First-principles data

crystal & space group & method & ferroelectric switching barrier (upper bound) [meV per atom] & upper bound to the double-well depth of the polar distortion [meV per atom] & upper bound on the theoretical polarization switching field [MV/cm] & E_nonpolar − E_polar [meV per atom] \\
\hline
gallium aluminum nitride GaAl2N3 & Cc & DFT (r2SCAN) & 1220 & 169 & 492 & 169 \\
lanthanum yttrium iron oxide La3YFe4O12 & Pm & r²SCAN+U & 57.4 & 57.4 & 204 & 57.4 \\